DFT results

Compound & Symmetry & Functional & Θ$_{D}$ (elastic) [K] \\
\hline
orthorhombic TiCoSn & Pnma, orthorhombic & DFT (PBEsol) & 368.4 \\